## C16H13FN2O6 in P2_1
r2SCAN + SOC results
spin splitting of the valence band: 0.00 meV
conduction-band spin splitting: 0.00 meV

## K6YbBr8 in Fm-3m
r2SCAN + SOC results
spin splitting of the valence band: 0.00 meV
spin-splitting parameter α of the valence band: 0.00 eV Å
conduction-band spin splitting: 0.00 meV
spin-splitting strength α in the conduction band: 0.00 eV Å

## NH4CN7 in P2_1
r2SCAN + SOC results
spin splitting of the valence band: 0.00 meV
conduction-band spin splitting: 2 meV

## C18H10Cd2N4O12 in C2/m
r2SCAN + SOC results
spin splitting of the valence band: 0.00 meV
spin-splitting parameter α of the valence band: 0.00 eV Å
conduction-band spin splitting: 0.00 meV
spin-splitting strength α in the conduction band: 0.00 eV Å

## KTl2NbO4 in Pmn2_1
r2SCAN + SOC results
spin splitting of the valence band: 0.00 meV
conduction-band spin splitting: 0.00 meV

## C5H5Cs in Pnma
r2SCAN + SOC results
spin splitting of the valence band: 0.00 meV
spin-splitting parameter α of the valence band: 0.00 eV Å
conduction-band spin splitting: 0.00 meV
spin-splitting strength α in the conduction band: 0.00 eV Å

## Tl3BeCl5 in I4/mcm
r2SCAN + SOC results
spin splitting of the valence band: 0.00 meV
spin-splitting parameter α of the valence band: 0.00 eV Å
conduction-band spin splitting: 0.00 meV
spin-splitting strength α in the conduction band: 0.00 eV Å

## K2MgI2Br2 in C2/m
r2SCAN + SOC results
spin splitting of the valence band: 0.00 meV
spin-splitting parameter α of the valence band: 0.00 eV Å
conduction-band spin splitting: 0.00 meV
spin-splitting strength α in the conduction band: 0.00 eV Å